DFT results

sulvanite-type copper vanadium telluride by r²SCAN+rVV10 shifted to the HSE06 gap → direct absorption coefficient at 589 nm 57 per μm, theoretical maximum power conversion efficiency of a 0.5 μm thick solar cell from direct absorption 20.2 %
non-crystalline Hf–Al–O–N (20.4 at.% Hf, 19.6 at.% Al, 39.6 at.% O and 20.4 at.% N) by r²SCAN+rVV10 (remark: a learned potential made the glass) → density ρ 7.097 g cm⁻³, Young modulus 166.156 GPa, average number of nearest neighbors per cation 5.154, avg. bond length 2.005 Å, energy of formation -2.761 eV per atom
Ca4AsCl5 [C2/m] by r²SCAN+rVV10 shifted to the HSE06 gap → static index of refraction (electronic only) 1.92, high-frequency dielectric constant 3.68, refractive index n (λ = 589 nm) 2.02, birefringence Δn at long wavelengths 0.051, birefringence (λ = 589 nm) 0.113, threshold energy for direct absorption of 1 per micrometer 2.58 eV
Co₁₂Dy₂P₇ [P-6, no. 174] by r²SCAN → nearest-neighbour bond length d(Co–P) 2.11 Å, nearest-neighbour bond length d(Dy–P) 2.81 Å
MgPt₂Sc₃ [P4/mmm, no. 123] by MS1 → ΔE_f -0.91 eV per atom
ReBa₂RbN₄ [Pmn2₁, no. 31] by r²SCAN → electron effective mass m_e* along the c direction 0.57 m_e, a-axis electron effective mass 0.85 m_e, electron effective mass along the b axis 2.7 m_e
C₇H₇Cl₂CuNO [P-1, no. 2] by r²SCAN+rVV10 → EFG V_zz (N) -5.63 ×10²¹ V/m², asymmetry parameter of the electric field gradient at N 0.11, N NQCC (absolute value) 2.78 MHz, highest ν_NQR(N) 2.16 MHz, EFG V_zz (Cu) -10.5 ×10²¹ V/m², asymmetry parameter of the electric field gradient at Cu 0.27
La6AgSb5 [C2/m], (131) surface by r²SCAN → vacuum work function 3.31 eV